| Compound | Space group | Functional | κ$_{L}$ (Slack, 300 K) [W m-1 K-1] | experiment |
|---|---|---|---|---|
| ZnInAl3As4Se | R3m | Slack's formula on r2SCAN's elastic constants | 6.1 | - |
| ZnInGaSe$_{4}$ | #82 | Slack's formula on r2SCAN+rVV10's elastic constants | 3.4 | - |
| chalcopyrite copper gallium telluride | - | Slack's formula on r2SCAN's elastic constants | 3.8 | thermal conductivity = 0.064 W/(cm K) (chalcopyrite) |